{"compound": "TaNbIr2Sn2", "space_group": "Pm", "system": "119Sn Mössbauer spectrum", "method": "r2SCAN meta-GGA", "average Mössbauer isomer shift (IS) referenced to CaSnO₃ or SnO₂ [mm/s]": 1.33}
{"compound": "tetragonal Rh₃RuSc₄", "space_group": "I4/mmm, no. 139", "method": "r2SCAN meta-GGA", "formation energy [eV atom⁻¹]": -0.98}